Computed values

With r2SCAN with the gap of HSE06, with independent particles, we obtain for Ba4UN4 (#5) a film extinction coefficient at 193 nm of 1.42 and a film n at 193 nm of 1.77.

Calculations on Zr3Re3O (#227) with r2SCAN, with independent particles yield a film extinction coefficient at 193 nm of 2.65, a film n at 193 nm of 1.42 and an absorber thickness for OD = 3 at λ = 193 nm of 41 nm.

With r2SCAN, with independent particles, we obtain for TbAlSi2 (#164) a film extinction coefficient at 193 nm of 2.38, a film n at 193 nm of 0.88 and an absorber thickness for OD = 3 at λ = 193 nm of 48 nm.